Simulation summary

trigonal KAgFe₂Cl₈ [#164] by r2SCAN+U+rVV10 → minimum Fe–Cl interatomic distance 2.18 Å, minimum Ag–Cl interatomic distance 2.69 Å, minimum K–Cl interatomic distance 3.17 Å
rhombohedral YMoF₆ [#148] by r2SCAN+U → minimum Mo–F interatomic distance 2.06 Å, minimum Y–F interatomic distance 2.17 Å
monoclinic Sr₂Ca₂Mn₃TiO₁₂ [#6] by r2SCAN+U → minimum Mn–O interatomic distance 1.87 Å, minimum Ti–O interatomic distance 1.92 Å, minimum Ca–O interatomic distance 2.36 Å, minimum Sr–O interatomic distance 2.50 Å
monoclinic CuGeTe₄ [#12] by r2SCAN+rVV10 → minimum Cu–Te interatomic distance 2.68 Å, minimum Ge–Te interatomic distance 2.84 Å
triclinic MnPd₃As₂ [#2] by r2SCAN → minimum Pd–As interatomic distance 2.50 Å, minimum Mn–As interatomic distance 2.52 Å
triclinic C₁₃H₁₆FN₅O₂S₂ [#2] by r2SCAN+rVV10 → minimum O–S interatomic distance 1.44 Å, minimum N–S interatomic distance 1.61 Å
TiRhIrZn [F-43m] by r2SCAN → minimum Rh–Zn interatomic distance 2.63 Å, minimum Ti–Ir interatomic distance 2.63 Å, minimum Ti–Rh interatomic distance 2.63 Å
tetragonal La₂RuPd [#123] by r2SCAN → minimum La–Ru interatomic distance 3.07 Å, minimum La–Pd interatomic distance 3.18 Å
monoclinic Ge₂SbSe₃ [#11] by r2SCAN+rVV10 → minimum Ge–Se interatomic distance 2.45 Å, minimum Sb–Se interatomic distance 2.62 Å
Rb3Y2InO6 [C2/m] by r2SCAN → minimum In–O interatomic distance 2.26 Å, minimum Y–O interatomic distance 2.30 Å, minimum Rb–O interatomic distance 2.87 Å
Sr2Pd4Sn3As [P-4m2] by r2SCAN → minimum Pd–As interatomic distance 2.65 Å, minimum Pd–Sn interatomic distance 2.65 Å, minimum Sr–Sn interatomic distance 3.46 Å
Hf2TiNi2Pd2As4 [Pm] by r2SCAN → minimum Ni–As interatomic distance 2.35 Å, minimum Pd–As interatomic distance 2.49 Å, minimum Ti–As interatomic distance 2.55 Å, minimum Hf–As interatomic distance 2.73 Å
Pd2Pt6Sn [P42/mnm] by r2SCAN → minimum Pd–Sn interatomic distance 2.77 Å, Pt–Pt nearest-neighbor distance 2.79 Å
monoclinic HfSnSi₂O₇ [#5] by r2SCAN → minimum Si–O interatomic distance 1.63 Å, minimum Hf–O interatomic distance 2.04 Å, minimum Sn–O interatomic distance 2.24 Å
LaRh3Si2 [Imma] by r2SCAN → minimum Rh–Si interatomic distance 2.42 Å, minimum La–Rh interatomic distance 3.13 Å
triclinic TlCeSiS₄ [#2] by r2SCAN+rVV10 → minimum Si–S interatomic distance 2.10 Å, minimum Ce–S interatomic distance 2.85 Å, minimum Tl–S interatomic distance 3.26 Å